Simulation summary

formula  symmetry  theory  result
film of RaF2(111) [Fm-3m] on CaO2(001) [I4/mmm]  -  r2SCAN+rVV10  work of separation per unit area 0.49 J m-2; shortest interatomic distance across the interface 2.23 Å; interface dipole Δ 0.32 eV
Cd2SnBr6  C2/m  r2SCAN+rVV10  energy above the convex hull 26 meV/atom; cohesive energy 2.62 eV atom⁻¹; volumetric mass density 4.97 g/cc; formation energy with SOC -0.943 eV atom⁻¹